Simulation summary

Boltzmann equation in r2SCAN+rVV10 predicts that Tl2B12H12 (Fm-3) has a mean fractional phonon linewidth at room temperature from r²SCAN Boltzmann transport calculations of 2.70 %.
Boltzmann equation in r2SCAN predicts that spinel nickel orthogermanate (temperature: 300) has a mean fractional phonon linewidth at room temperature from r²SCAN Boltzmann transport calculations of 0.93 % and a proportion of κL due to wave-like phonon tunnelling at room temperature (Boltzmann equation, r2SCAN) of 1.59 %.